| formula | symmetry | theory | result |
|---|---|---|---|
| TiNbZn4 | #216 | PET-OMat-S (machine-learned potential) | conventional cell volume (Z = 4) 363.5 Å³; volume per atom 15.15 Å³ |
| Bi2O3 | R-3c | r2SCAN+D4 | cell volume (hexagonal axes, Z = 6) 477.2 Å³; volume per atom 15.91 Å³ |
| AgAuSn8 | #21 | MACE-MPA-0 (machine-learned potential) | unit cell volume 526.4 Å³; number of atoms in the cell 20 |
| Rb6O | #65 | optB86b-vdW | conventional cell volume (Z = 2) 846.6 Å³ |
| HgBeSe2 | #122 | r2SCAN+rVV10 | volume of the unit cell 352.6 Å³; number of formula units Z 4 |
| cubic potassium antimonide | - | r2SCANh | unit-cell volume 601.4 Å³; number of atoms in the cell 16 |
| Si11Ge | C2 | PET-OMAD-S (machine-learned potential) | unit cell volume 425.7 Å³; number of formula units Z 2 |
| La3Ru2Ge3 | #12 | r²SCAN | cell volume 378.2 Å³; number of atoms in the cell 16 |
| titanium orthosilicate | #187 | rigid-ion Morse (force field) | cell volume 240.1 Å³; number of formula units Z 2; volume per atom 20.01 Å³ |
| C49 HfSi2 | Cmcm | PBEsol | unit cell volume (12 atoms) 190.4 Å³; volume per atom 15.87 Å³ |
| Ir3Zn | #47 | vdW-DF-cx | volume of the conventional unit cell 55.90 Å³; number of atoms in the cell 4; volume per atom 13.98 Å³ |
| Fe4CoSb4 | #87 | r²SCAN | unit cell volume (18 atoms) 338.5 Å³ |